{"formula": "Sn(NH2)2F2", "sg": "No. 12", "case": "valence-band holes", "xc": "r2SCAN with spin–orbit coupling", "Seebeck coefficient (1e+18 cm⁻³ doping, 600 K) [μV/K]": 752, "Seebeck coefficient (1e+19 cm⁻³ doping, 600 K) [μV/K]": 554, "Seebeck coefficient (1e+20 cm⁻³ doping, 600 K) [μV/K]": 355, "Seebeck coefficient (1e+21 cm⁻³ doping, 600 K) [μV/K]": 155}